According to PET-MAD-S 1.6 (machine-learned potential), Tl2NiF6 (space group #164) has a VRH shear modulus G of 10.42 GPa, an E_Hill of 27.90 GPa, an elastic modulus C11 of 58.26 GPa, an elastic modulus C12 of 29.12 GPa, an elastic modulus C13 of 16.80 GPa and an elastic modulus C33 of 32.98 GPa.